Computed values

| compound | space group | case | method | remark | result |
|---|---|---|---|---|---|
| non-crystalline As33Ga12Se31Te24 | - | - | r2SCAN+rVV10 | a learned potential made the glass | density 4.93 g/cm³ |
| CaSn(PO4)2 | C2/m, no. 12 | holes | r2SCAN with spin–orbit coupling | - | Seebeck coefficient at 300 K (doping 1e+18 per cm³) 684 μV/K; Seebeck coefficient at 300 K (doping 1e+19 per cm³) 486 μV/K; Seebeck coefficient at 300 K (doping 1e+20 per cm³) 290 μV/K; Seebeck coefficient at 300 K (doping 1e+21 per cm³) 108 μV/K |
| Li2MgY3S6 | C2/m, no. 12 | +0.75% [001]/[010] shear strain | HSE06 | - | density of states within about 0.4 eV of the Fermi level 0.207 states/eV per atom |
| Ir3Si5 | P2_1/c, no. 14 | point defect Ga(Si), at (0.45, 0.22, 0.31) on a 4e lattice site | DD-RSH-CAM | - | transition level above valence band (0/-1) 0.01 eV; transition level below conduction band (0/-1) 1.30 eV |
| PtAlCrO6 | P4_2nm, no. 102 | - | r2SCAN | - | plasma frequency 0.65 eV; rms Fermi velocity 1.55 ×10⁵ m/s; resistivity times mean free path 204 ×10⁻¹⁶ Ω m²; lowest plasma frequency 0.31 eV; highest plasma frequency 0.76 eV; resistivity times mean free path along best axis 154 ×10⁻¹⁶ Ω m² |
| ZnCd3SeTe3 | R3m | - | N12 | - | volume 31.6 Å³ per atom |
| TlI3 | P-3c1, no. 165 | gap: HSE06, wavelength: 589, thickness: 500 | r2SCAN | - | computed Kane energy of the transition across the least direct gap 0.04 eV |
| CsLiMnTe2 | I-4m2, no. 119 | -0.8% biaxial strain parallel to (001) | HSE06 | not the ground state | net magnetic moment 1.00 μB per atom |
| La3Zn9Ga2 | Immm, no. 71 | - | r2SCAN | - | bulk modulus 70 GPa |
| BeZn2S3 | Imm2, no. 44 | - | PET-OMAD-S+D3(BJ) (machine-learned potential) | - | shear modulus (Hill average) 41.83 GPa; Young's modulus (Hill average) 108.0 GPa; Poisson's ratio (Hill average) 0.291; longitudinal speed of sound in a polycrystal 6.060 km/s; transverse speed of sound in a polycrystal 3.289 km/s; elastic Debye temperature 425.9 K |
| Ba4P2O(1 0 1) surface | I4/mmm, no. 139 | terminated by Ba over P, from the bulk band edges | r2SCAN+rVV10 | - | surface electron affinity 1.29 eV |
| V2AlC | R-3m, no. 166 | - | r2SCAN | - | mean Bader charge (V) 1.02 e; mean Bader charge (Al) -0.24 e; mean Bader charge (C) -1.80 e |
| TlV3O6(SeO3)2 | P6_3, no. 173 | - | r2SCAN+rVV10 | - | mean electron effective mass 11.00 electron masses |
| Ag2ZnGeSe4 | I-4, no. 82 | point defect Al(Ge), Δμ at the growth limit of lowest defect ΔH_f | r2SCAN with HSE06 band edges | - | formation energy with Fermi level at valence band top (charge +1) 1.30 eV; formation energy with Fermi level at valence band top (charge 0) 0.85 eV; formation energy with Fermi level at valence band top (charge -1) 0.90 eV |
| Sr2GaNbO6 | I4/m, no. 87 | electrons | r2SCAN with spin–orbit coupling | - | Seebeck coefficient at 900 K (doping 1e+18 per cm³) -841 μV/K; Seebeck coefficient at 900 K (doping 1e+19 per cm³) -643 μV/K; Seebeck coefficient at 900 K (doping 1e+20 per cm³) -444 μV/K; Seebeck coefficient at 900 K (doping 1e+21 per cm³) -248 μV/K |
| Sr4Hf3ZrO12 | P-1 | electrons | HSE06 with spin–orbit coupling | - | Seebeck coefficient at 900 K (doping 1e+18 per cm³) -690 μV/K; Seebeck coefficient at 900 K (doping 1e+19 per cm³) -492 μV/K; Seebeck coefficient at 900 K (doping 1e+20 per cm³) -301 μV/K; Seebeck coefficient at 900 K (doping 1e+21 per cm³) -136 μV/K |